DFT results

copper indium aluminum selenide Cu2InAlSe4 in I-42m by r2SCAN -> elastic stiffness C11 89.4 GPa, elastic stiffness C12 58.1 GPa, elastic stiffness C13 54.9 GPa, elastic stiffness C33 87.8 GPa, elastic stiffness C44 36.8 GPa, elastic stiffness C66 39.5 GPa
ZrTi6Mo2 intermetallic in P-3m1 by r2SCAN -> ρλ along the worst axis 23.2 ×10⁻¹⁶ Ω m², degree of transport spin polarisation 7 %
Suzuki-type Li6MgBr8 in Fm-3m by r2SCAN -> Pugh's ratio B/G 1.54, longitudinal sound velocity vL 3.62 km s⁻¹, shear wave velocity 2.14 km s⁻¹, vm 2.37 km s⁻¹, TD 251 K, κL,min 0.56 W m-1 K-1
La3AgGeS7 in P63, at a temperature of 300 K by r2SCAN -> κ_lat (a axis) 1.6 W m-1 K-1, lattice thermal conductivity along [010] 1.6 W m-1 K-1, lattice thermal conductivity along [001] 3.3 W m-1 K-1